Calculated properties

According to r²SCAN+rVV10, the Lu1 Te1 Zr1 (100) surface (P4/nmm, #129) has a surface energy γ of 1.29 J m⁻².
According to LDA, the Ag3 Al1 (100) surface (Pmmn, #59) (thickness t = 9.2 Å) (remark: doubtful: it includes the strain energy of another functional's geometry) has a surface energy γ of 1.32 J m⁻².
At the PBE level, the (001) surface of ε-FeSi (P213) (8.9 Å film) (remark: doubtful) shows a surface energy γ of 2.39 J m⁻².
According to PBEsol, the ordered Ta0.5Nb0.5C (11-20) surface (P-6m2, #187) (thickness t = 7.6 Å) has a surface energy γ of 2.76 J m⁻².
According to PBE, the (101) surface of φ-AgIn2 (I4/mcm) (11.2 Å film) has a surface energy γ of 0.44 J m⁻².
At the PBEsol level, the (110) surface of NbAs2 (I4/mmm) (12.0 Å film) shows a surface energy γ of 0.95 J m⁻².
According to PBE, the (110) surface of BaAu (Pm-3m) has a surface energy γ of 0.41 J m⁻².
At the SevenNet-l3i5 (machine-learned potential) level, the ordered Hf0.5Zr0.5O2 (001) surface (P21/m, #11) (thickness t = 7.1 Å) (remark: doubtful: the cells may differ in a second way, such as a distortion that only some of them made, so their differences needn't come from the stated change) shows a surface energy γ of 0.95 J m⁻².
At the PBEsol level, the Ag1 Au2 Pt3 (010) surface (Amm2, #38) (thickness t = 8.3 Å) shows a surface energy γ of 1.74 J m⁻².
According to PBE, the (311) surface of LiMg2Si (Fm-3m) (another cut) has a surface energy γ of 0.17 J m⁻².
According to PBE, the In1 Zr3 (110) surface (Pm-3m, #221) has a surface energy γ of 1.74 J m⁻².
At the PBEsol level, the Ge1 Mo1 Si1 (110) surface (I4mm, #107) (thickness t = 9.2 Å) shows a surface energy γ of 2.17 J m⁻².